rock-salt SnSe in Fm-3m | GGA-PBE | cell volume V (Z = 4): 222.2 Å³
KNdPdO3 in C2/m, no. 12 | r²SCAN | unit-cell volume (Z = 4): 374.6 Å³ | volume per atom: 15.61 Å³
MgReN2 in P63/mmc | r²SCAN | volume of the conventional unit cell (8 atoms): 78.14 Å³
tetragonal hafnium(IV) oxide | SevenNet-0 (machine-learned potential) | unit-cell volume (6 atoms): 67.67 Å³ | volume per atom: 11.28 Å³
HfMn2P2 in I4/mmm, no. 139 | r²SCAN | unit cell volume (Z = 2): 128.4 Å³
NaNiO in I4/mmm, no. 139 | r²SCAN | unit-cell volume: 346.8 Å³ | number of atoms in the cell: 24
PbSrHf2O6 in P4/mmm | GGA-PBE | unit cell volume: 142.4 Å³ | number of formula units Z: 1
PdPt in R-3m, no. 166 | GGA-PBEsol | unit-cell volume (hexagonal axes): 177.3 Å³ | number of atoms in the cell: 12 | volume per atom: 14.77 Å³
Sr2TeH2 in C2/m, no. 12 | HSE | volume of the conventional unit cell: 226.0 Å³ | number of formula units Z: 2 | volume per atom: 22.60 Å³
YSc3Hf in P-1 | r²SCAN | volume of the conventional unit cell (10 atoms): 256.8 Å³
Sn2GeSiO8 in P-1 | SevenNet-l3i5+D3(BJ) (machine-learned potential) | cell volume V (12 atoms): 125.1 Å³ | volume per atom: 10.42 Å³
TaNiSi4 in R-3m | PET-OMAD-S (machine-learned potential) | unit cell volume (hexagonal axes, 18 atoms): 263.5 Å³ | volume per atom: 14.64 Å³